First-principles data

* tetragonal Pb2ZrTiO6 (P4/mmm, No. 123): GGA-PBEsol volume of the conventional unit cell (10 atoms) 131.7 Å³, volume per atom 13.17 Å³
* tetragonal In2NAs (P-4m2, No. 115): r²SCAN unit cell volume 85.24 Å³, number of atoms in the cell 4
* rhombohedral CTe2 (R-3m, No. 166): HSE06+D3 unit-cell volume (hexagonal axes) 361.8 Å³, number of formula units Z 3, volume per atom 40.20 Å³
* Mo3WTe8 (Imm2): LDA unit cell volume 586.9 Å³, number of formula units Z 2